First-principles data

formula, space group, method, r2SCAN+U BTE phonon MFP at 50% thermal conductivity accumulation at 300 K [nm], relative weight of four-phonon processes in the scattering of heat-conducting phonons at 300 K (r2SCAN+U Boltzmann transport) [%]
tetragonal K2NiO2, No. 139, r2SCAN+U, 12.4, 19.1